Computed values

Formula  Symmetry  Case  Theory  Remark  Net moment [μB/atom]
Ca₃Sc₄O₉  C2/m, no. 12  -  r2SCAN  -  0.00
RhTi₂S₄  C2/m, no. 12  -  r2SCAN  -  0.00
V3Fe5  Im-3m  -  r2SCAN  -  0.82
UPt₂Ge₂  I4/mmm, no. 139  -  r2SCAN-L  -  0.00
Rh₄PdPt₅  P4/mmm, no. 123  -  r2SCAN  -  0.09
Sr₂LaFe₃O₉  P-3m1, no. 164  -  r2SCAN+U  -  0.00
BaSrRh4As4  Cmmm  -  r2SCAN  -  0.00
Zr2Mn3Ni  R-3m  -  r2SCAN  -  1.23
Nb2CoAl3  P63/mmc  (10-10) surface, 4.4 Å film  PBEsol  -  0.11
Ba₈CdNi₇F₃₂  P1, no. 1  -  r2SCAN+U  the magnetic order is undecided  0.04
TeSe  P1, no. 1  -  r2SCAN+rVV10  -  0.00
Sr2CuPtO6  R-3  -  r2SCAN  -  0.30